Simulation summary

We ran DFT-r2SCAN on Ir2Zr3Y(011) surface in Pmc2_1, No. 26 (half a layer of YZrIr termination above ZrIr and, on the other side, half a layer of YZrIr termination above Zr) and found that its average surface energy is 1.81 J m⁻² and its average tensile surface stress (τ11 + τ22)/2 is 2.0 N/m.

When tin incorporated on the gallium sublattice in GaFeHf4 in P4/mcc, No. 124 (site fraction 1/4) is calculated with DFT-r2SCAN, the DOS near EF (about ±0.4 eV) is 0.934 states/eV per atom.

When AlZnRhZr in F-43m, No. 216 is calculated with DFT-r2SCAN, the ε′(633 nm) is 2.6 and the imaginary part of the relative permittivity at 633 nm is 17.

When a neutral oxygen-site vacancy (2-fold site) in PrC3O6H3 in R3m, No. 160 (26-atom host supercell) is calculated with DFT-HSE06, the theoretical E_LUMO − E_HOMO is 3.019 eV, the total magnetic moment per cell is 4 μB and the largest local spin magnetic moment μ_spin is 1.903 μB.

We ran DFT-r2SCAN on GaV4Nb in Cmmm, No. 65 (remark: metallic, and in good metals electrons carry most of the heat) and found that its B/G is 1.87, its longitudinal acoustic velocity is 5.54 km/s, its shear-wave speed cs is 3.09 km/s, its mean acoustic wave velocity is 3.44 km/s, its TD is 419 K and its lower limit of lattice thermal conductivity is 1.1 W/(m K).

We ran DFT-r2SCAN on In4Ag4Sr in I4/m, No. 87 and found that its Bader partial charge averaged over Sr sites is 1.40 e, its Bader partial charge averaged over Ag sites is -0.45 e and its Bader partial charge averaged over In sites is 0.10 e.

We ran rVV10 on orthorhombic CuGeO3 in Pmma (remark: not the ground state) and found that its magnetization M is 0.2 Bohr magnetons per atom.

We ran DFT-r2SCAN on Al4Pt2Hf3 in C2/m, No. 12 and found that its Bader partial charge averaged over Hf sites is 1.32 e, its Bader partial charge averaged over Pt sites is -3.38 e and its Bader partial charge averaged over Al sites is 0.70 e.

When anti-Th3P4-type La4Sb3 is calculated with DFT-r2SCAN, the plasma frequency is 2.1 eV, the RMS Fermi speed is 0.21 ×10⁶ m/s, the logarithmic average phonon frequency ω_log is 9.5 meV, the Allen–Dynes root-mean-square phonon frequency ω2 is 11 meV, the product λ⟨ω²⟩ of electron-phonon coupling strength and mean-square phonon energy is 79 meV² and the energy below which phonons contribute 50% of the EPC constant λ is 9.4 meV.

We ran r²SCAN+D4 on zinc-blende gallium bismuthide and found that its G-modulus is 24 GPa and its tensile modulus is 61 GPa.

We ran DFT-r2SCAN on Ti3SrRa2O9 in Cmm2, No. 35 and found that its V/N is 13 Å^3/atom.

We ran HSE06 with spin–orbit coupling on tin(II) sulfide in Cmcm, No. 63 and found that its 900 K thermoelectric power (TEP) without doping is -379 μV/K.

When C8H10F3N3O3 in P-1, No. 2 is calculated with r²SCAN+rVV10, the carbon 2p occupation number per atom is 2.3, the band center ε_2p − E_VBM of occupied C states is -5.68 eV, the hydrogen 1s occupation number per atom is 0.6, the band center ε_1s − E_VBM of occupied H states is -5.89 eV, the oxygen 2p occupation number per atom is 4.5 and the band center ε_2p − E_VBM of occupied O states is -3.48 eV.

We ran DFT-r2SCAN on ZrZnAl2 in P4/mmm and found that its zz component of the Zr electric-field-gradient tensor in its principal axis system is 0.89 ×10²¹ V/m², its Zr quadrupolar asymmetry parameter ηQ is 0.00, its magnitude of CQ(Zr) is 3.78 MHz, its highest-frequency Zr NQR line is 1.13 MHz, its zz component of the Zn electric-field-gradient tensor in its principal axis system is 4.72 ×10²¹ V/m² and its Zn quadrupolar asymmetry parameter ηQ is 0.00.

We ran DFT-r2SCAN on rutile rhodium dioxide and found that its mean on-site force constant Φii of Rh is 549 N/m and its mean on-site force constant Φii of O is 281 N/m.

We ran DFT-r2SCAN on Rb2Sn2O3 in R-3m and found that its Bader partial charge averaged over Rb sites is 0.82 e, its Bader partial charge averaged over Sn sites is 1.25 e and its Bader partial charge averaged over O sites is -1.38 e.